| Compound | Symmetry | Case | Functional | Percentage ratio of third-order to harmonic forces under classical thermal sampling | Γ_4ph as a percentage of Γ_total for heat-carrying phonons | Wave-like tunneling share of κ_L in percent |
|---|---|---|---|---|---|---|
| Ba2CaIn2As4 (barium calcium indium arsenide) | C2/m | 300 K | r2SCAN+rVV10 | 21 | 7 | 7 |